{"formula": "TiFe3Tl2", "sg": "P4/mmm", "xc": "PBEsol", "volume of the unit cell (Z = 1) [Å³]": 93.03}
{"formula": "L12 ScIr3", "sg": "Pm-3m", "xc": "PBE", "volume of the unit cell (4 atoms) [Å³]": 61.28, "volume per atom [Å³]": 15.32}
{"formula": "FeHfZrS5", "sg": "P21/c, monoclinic", "xc": "HSE06+D3", "volume of the unit cell [Å³]": 664.0, "number of formula units Z": 4}
{"formula": "Pt3PdSi4", "sg": "Pm, monoclinic", "xc": "PBE", "volume of the unit cell (8 atoms) [Å³]": 122.3}
{"formula": "Ba3PdAs4", "sg": "Immm, orthorhombic", "xc": "HSE06", "volume of the unit cell [Å³]": 487.4, "number of formula units Z": 2, "volume per atom [Å³]": 30.46}
{"formula": "CoCuAl2", "sg": "Fm-3m, cubic", "xc": "SCAN", "volume of the unit cell (Z = 4) [Å³]": 189.8}
{"formula": "Cu2ZnSiSe4", "sg": "I-4", "xc": "PET-OMat-S (machine-learned potential)", "volume of the unit cell (16 atoms) [Å³]": 348.8}
{"formula": "Mg2Cd3Te5", "sg": "Imm2, orthorhombic", "xc": "PBE", "remark": "doubtful: the cell isn't fully relaxed", "volume of the unit cell [Å³]": 720.9, "number of atoms in the cell": 20}